crystal; space group; theory; conventional cell volume (16 atoms) [Å³]
orthorhombic PdMg2Ca; Cmcm, #63; r²SCAN; 369.1